Calculated properties

* tetragonal lanthanum oxyfluoride (P4/nmm, #129): DFT-r2SCAN mean Bader basin volume (La) 18.6 Å³, mean Bader basin volume (O) 14.9 Å³, mean Bader basin volume (F) 14.9 Å³
* Li4AlRuO6 (C2): DFT-r2SCAN mean Bader basin volume (Li) 2.9 Å³, mean Bader basin volume (Al) 3.1 Å³, mean Bader basin volume (Ru) 9.6 Å³, mean Bader basin volume (O) 13.0 Å³
* Mn5(HAsO4)2(AsO4)2·4H2O (C2/c, #15): r2SCAN+U mean Bader basin volume (Mn) 10.5 Å³, mean Bader basin volume (H) 1.6 Å³, mean Bader basin volume (As) 7.9 Å³, mean Bader basin volume (O) 15.5 Å³
* Bi1 La2 Rh5 Zn2 (P4/mbm, #127): DFT-r2SCAN mean Bader basin volume (La) 19.6 Å³, mean Bader basin volume (Rh) 19.3 Å³, mean Bader basin volume (Zn) 11.8 Å³, mean Bader basin volume (Bi) 22.7 Å³
* Ba8InSn2 (C2/m): DFT-r2SCAN mean Bader basin volume (Ba) 39.8 Å³, mean Bader basin volume (In) 71.6 Å³, mean Bader basin volume (Sn) 64.8 Å³
* Ca1 Ga4 S7 (Pmn2_1, #31): DFT-r2SCAN mean Bader basin volume (Ca) 16.3 Å³, mean Bader basin volume (Ga) 12.4 Å³, mean Bader basin volume (S) 30.7 Å³
* TlMgSbI6 (P312): r2SCAN+rVV10 mean Bader basin volume (Tl) 33.1 Å³, mean Bader basin volume (Mg) 6.6 Å³, mean Bader basin volume (Sb) 23.2 Å³, mean Bader basin volume (I) 50.5 Å³
* Au1 Ca1 P1 (P6_3/mmc, #194): DFT-r2SCAN mean Bader basin volume (Ca) 13.4 Å³, mean Bader basin volume (Au) 25.5 Å³, mean Bader basin volume (P) 23.5 Å³
* Au1 Ba2 In5 (Cmcm, #63): DFT-r2SCAN mean Bader basin volume (Ba) 29.0 Å³, mean Bader basin volume (Au) 36.3 Å³, mean Bader basin volume (In) 29.3 Å³
* Ag1 Sc1 Se3 Sr1 (P2_1/m, #11): DFT-r2SCAN mean Bader basin volume (Ag) 19.0 Å³, mean Bader basin volume (Sr) 19.4 Å³, mean Bader basin volume (Sc) 11.0 Å³, mean Bader basin volume (Se) 32.5 Å³
* Al3 Ge1 Ru4 (Pmmm, #47): DFT-r2SCAN mean Bader basin volume (Ru) 19.9 Å³, mean Bader basin volume (Al) 4.9 Å³, mean Bader basin volume (Ge) 12.0 Å³
* As1 Ge1 S1 (Pnna, #52): r2SCAN+rVV10 mean Bader basin volume (Ge) 16.1 Å³, mean Bader basin volume (As) 26.1 Å³, mean Bader basin volume (S) 30.3 Å³
* In7 Mg4 Zn1 (P-3m1, #164): DFT-r2SCAN mean Bader basin volume (Mg) 8.7 Å³, mean Bader basin volume (Zn) 18.3 Å³, mean Bader basin volume (In) 32.2 Å³
* I4 K12 O3 S1 (Im-3m, #229): r2SCAN+rVV10 mean Bader basin volume (K) 23.0 Å³, mean Bader basin volume (O) 22.7 Å³, mean Bader basin volume (S) 40.0 Å³, mean Bader basin volume (I) 63.0 Å³
* Sc2Ni6Si (P-3m1): DFT-r2SCAN mean Bader basin volume (Sc) 10.1 Å³, mean Bader basin volume (Ni) 13.7 Å³, mean Bader basin volume (Si) 12.6 Å³
* Ag1 Cr1 Se3 Sr1 (P2_1/m, #11): DFT-r2SCAN mean Bader basin volume (Ag) 18.4 Å³, mean Bader basin volume (Sr) 19.1 Å³, mean Bader basin volume (Cr) 11.4 Å³, mean Bader basin volume (Se) 29.1 Å³
* F1 O3 Te1 Y1 (P2_1/m, #11): DFT-r2SCAN mean Bader basin volume (Y) 12.3 Å³, mean Bader basin volume (Te) 24.2 Å³, mean Bader basin volume (O) 17.1 Å³, mean Bader basin volume (F) 18.2 Å³
* Ni4Cu7Zn (P-1): DFT-r2SCAN mean Bader basin volume (Ni) 11.3 Å³, mean Bader basin volume (Cu) 11.1 Å³, mean Bader basin volume (Zn) 10.9 Å³
* In2 Pd8 Y1 (C2/m, #12): DFT-r2SCAN mean Bader basin volume (Y) 13.2 Å³, mean Bader basin volume (Pd) 17.5 Å³, mean Bader basin volume (In) 15.3 Å³
* wurtzite boron phosphide: DFT-r2SCAN mean Bader basin volume (B) 6.5 Å³, mean Bader basin volume (P) 16.9 Å³
* Ca3 Ge2 In3 Rh1 (P-62m, #189): DFT-r2SCAN mean Bader basin volume (Ca) 14.2 Å³, mean Bader basin volume (Rh) 25.8 Å³, mean Bader basin volume (In) 24.5 Å³, mean Bader basin volume (Ge) 31.5 Å³
* TlAuHfTe3 (P21/m): r2SCAN+rVV10 mean Bader basin volume (Tl) 30.0 Å³, mean Bader basin volume (Au) 23.3 Å³, mean Bader basin volume (Hf) 14.7 Å³, mean Bader basin volume (Te) 35.6 Å³
* La2MgSb2 (P4/mbm): r2SCAN+rVV10 mean Bader basin volume (La) 24.9 Å³, mean Bader basin volume (Mg) 18.1 Å³, mean Bader basin volume (Sb) 41.5 Å³
* K3 Se3 Ta1 Te1 (R3m, #160): r2SCAN+rVV10 mean Bader basin volume (K) 22.7 Å³, mean Bader basin volume (Ta) 16.6 Å³, mean Bader basin volume (Te) 51.4 Å³, mean Bader basin volume (Se) 42.9 Å³
* Y2Ni3CuAs4 (P-4m2): DFT-r2SCAN mean Bader basin volume (Y) 15.2 Å³, mean Bader basin volume (Ni) 13.3 Å³, mean Bader basin volume (Cu) 13.2 Å³, mean Bader basin volume (As) 19.5 Å³
* Cl6 Gd1 In1 (C2, #5): r2SCAN+rVV10 mean Bader basin volume (Gd) 16.2 Å³, mean Bader basin volume (In) 13.5 Å³, mean Bader basin volume (Cl) 32.4 Å³
* Au1 Bi2 Pr1 (P4/nmm, #129): r2SCAN+rVV10 mean Bader basin volume (Pr) 21.7 Å³, mean Bader basin volume (Au) 23.7 Å³, mean Bader basin volume (Bi) 31.4 Å³
* C13H8BrClFNO (P-1, #2): r2SCAN+rVV10 mean Bader basin volume (F) 16.0 Å³
* La2 Rh1 Si1 (R3m, #160): r2SCAN+rVV10 mean Bader basin volume (La) 35.2 Å³, mean Bader basin volume (Rh) 24.5 Å³, mean Bader basin volume (Si) 21.5 Å³
* C7H10N2O5 (P21): r2SCAN+rVV10 mean Bader basin volume (C) 7.5 Å³, mean Bader basin volume (H) 3.7 Å³, mean Bader basin volume (O) 16.2 Å³, mean Bader basin volume (N) 11.8 Å³
* Al2 La2 Pd3 Pt1 (P3m1, #156): DFT-r2SCAN mean Bader basin volume (La) 22.0 Å³, mean Bader basin volume (Pd) 24.4 Å³, mean Bader basin volume (Pt) 28.5 Å³, mean Bader basin volume (Al) 10.4 Å³
* Ag1 Ca1 Mg1 Zn2 (Imm2, #44): DFT-r2SCAN mean Bader basin volume (Ca) 15.1 Å³, mean Bader basin volume (Mg) 7.6 Å³, mean Bader basin volume (Ag) 31.4 Å³, mean Bader basin volume (Zn) 24.9 Å³